Simulation summary

Within r2SCAN+rVV10, orthorhombic Rb2Pt3CmS6 (Fmmm) is found to have a mean Bader charge on rubidium atoms of 0.85 e, a mean Bader charge on platinum atoms of 0.19 e, a Bader partial charge averaged over Cm sites of 1.78 e and a mean Bader charge on sulfur atoms of -0.68 e.
AmAtF (P4/nmm) was studied in r2SCAN+rVV10, where its mean Bader charge on americium atoms equals 1.52 e, its mean Bader charge on astatine atoms equals -0.67 e and its mean Bader charge on fluorine atoms equals -0.85 e.
YSc3(BO3)4 (R32) was studied in r2SCAN meta-GGA, where its mean Bader charge on yttrium atoms equals 2.34 e, its mean Bader charge on scandium atoms equals 2.18 e, its mean Bader charge on boron atoms equals 2.42 e and its mean Bader charge on oxygen atoms equals -1.55 e.
monoclinic Ag2Ba2Pt (C2/m) was studied in r2SCAN meta-GGA, where its mean Bader charge on barium atoms equals 1.25 e, its mean Bader charge on platinum atoms equals -1.23 e and its mean Bader charge on silver atoms equals -0.64 e.
YGa5Al (P4/mmm) was studied in r2SCAN meta-GGA, where its mean Bader charge on yttrium atoms equals 1.56 e, its mean Bader charge on gallium atoms equals -0.59 e and its mean Bader charge on aluminum atoms equals 1.41 e.
Within r2SCAN meta-GGA, SrCaAuSi3 (Fmmm) is found to have a mean Bader charge on strontium atoms of 1.37 e, a mean Bader charge on calcium atoms of 1.45 e, a mean Bader charge on gold atoms of -1.45 e and a mean Bader charge on silicon atoms of -0.46 e.
Within r2SCAN meta-GGA, orthorhombic Ge3Pt2Sc2 (Cmcm) is found to have a mean Bader charge on scandium atoms of 1.58 e, a mean Bader charge on platinum atoms of -1.01 e and a mean Bader charge on germanium atoms of -0.38 e.
triclinic C10H20O7 (P-1) was studied in r2SCAN+rVV10, where its mean Bader charge on carbon atoms equals 0.29 e, its mean Bader charge on hydrogen atoms equals 0.27 e and its mean Bader charge on oxygen atoms equals -1.20 e.
Within r2SCAN+U, triclinic B4Ni3O10Zn (P1) is found to have a mean Bader charge on zinc atoms of 1.42 e, a mean Bader charge on nickel atoms of 1.39 e, a mean Bader charge on boron atoms of 2.42 e and a mean Bader charge on oxygen atoms of -1.53 e.
Fr(H2SeO3)(HSeO3) (P1) was studied in r2SCAN meta-GGA, where its mean Bader charge on francium atoms equals 0.93 e, its mean Bader charge on hydrogen atoms equals 0.65 e, its mean Bader charge on selenium atoms equals 2.06 e and its mean Bader charge on oxygen atoms equals -1.17 e.
Within r2SCAN meta-GGA, tetragonal Cu4NiSe4 (I-42m) is found to have a mean Bader charge on copper atoms of 0.46 e, a mean Bader charge on nickel atoms of 0.44 e and a mean Bader charge on selenium atoms of -0.57 e.
Within r2SCAN+rVV10, monoclinic Co3RhTe8 (C2/m) is found to have a mean Bader charge on cobalt atoms of 0.10 e, a mean Bader charge on rhodium atoms of -0.26 e and a mean Bader charge on tellurium atoms of 0.00 e.
orthorhombic Al2Ca3N4 (Pnna) was studied in r2SCAN meta-GGA, where its mean Bader charge on calcium atoms equals 1.47 e, its mean Bader charge on aluminum atoms equals 2.44 e and its mean Bader charge on nitrogen atoms equals -2.32 e.
Within r2SCAN meta-GGA, tetragonal InLa2Sc (I4/mmm) is found to have a mean Bader charge on lanthanum atoms of 0.59 e, a mean Bader charge on scandium atoms of 0.60 e and a mean Bader charge on indium atoms of -1.78 e.
Within r2SCAN+rVV10, tetragonal C12H20S6 (I41/a) is found to have a mean Bader charge on carbon atoms of -0.08 e, a mean Bader charge on hydrogen atoms of 0.03 e and a mean Bader charge on sulfur atoms of 0.06 e.
Within r2SCAN+rVV10, cubic Ba2HfScSe6 (Fm-3m) is found to have a mean Bader charge on barium atoms of 1.55 e, a mean Bader charge on scandium atoms of 1.78 e, a mean Bader charge on hafnium atoms of 2.11 e and a mean Bader charge on selenium atoms of -1.16 e.
Within r2SCAN meta-GGA, tetragonal NiTiV2 (P4mm) is found to have a mean Bader charge on titanium atoms of 1.03 e, a mean Bader charge on vanadium atoms of 0.10 e and a mean Bader charge on nickel atoms of -1.23 e.
Within r2SCAN+U, monoclinic FeO6PtSr2 (P21/c) is found to have a mean Bader charge on strontium atoms of 1.63 e, a mean Bader charge on iron atoms of 1.94 e, a mean Bader charge on platinum atoms of 1.79 e and a mean Bader charge on oxygen atoms of -1.17 e.
Within r2SCAN+rVV10, SrI2·6H2O (P321) is found to have a mean Bader charge on strontium atoms of 1.72 e, a mean Bader charge on oxygen atoms of -1.25 e, a mean Bader charge on hydrogen atoms of 0.59 e and a mean Bader charge on iodine atoms of -0.68 e.
Within r2SCAN meta-GGA, trigonal Co2Ga3 (P-3m1) is found to have a mean Bader charge on cobalt atoms of -0.39 e and a mean Bader charge on gallium atoms of 0.26 e.
monoclinic Cs2MnNp2S6 (C2/m) was studied in r2SCAN+rVV10, where its mean Bader charge on cesium atoms equals 0.82 e, its mean Bader charge on manganese atoms equals 1.30 e, its mean Bader charge on neptunium atoms equals 2.05 e and its mean Bader charge on sulfur atoms equals -1.17 e.
tetragonal OSc2Si2Y2 (I4/mmm) was studied in r2SCAN meta-GGA, where its mean Bader charge on yttrium atoms equals 1.59 e, its mean Bader charge on scandium atoms equals 1.53 e, its mean Bader charge on silicon atoms equals -2.37 e and its mean Bader charge on oxygen atoms equals -1.50 e.
Within r2SCAN+rVV10, triclinic C14H9F3N4O (P-1) is found to have a mean Bader charge on carbon atoms of 0.37 e, a mean Bader charge on hydrogen atoms of 0.13 e, a mean Bader charge on oxygen atoms of -1.25 e, a mean Bader charge on nitrogen atoms of -0.78 e and a mean Bader charge on fluorine atoms of -0.68 e.
Within r2SCAN+U, tetragonal AgCaCu2F8 (I-4) is found to have a mean Bader charge on silver atoms of 1.33 e, a mean Bader charge on calcium atoms of 1.70 e, a mean Bader charge on copper atoms of 1.42 e and a mean Bader charge on fluorine atoms of -0.73 e.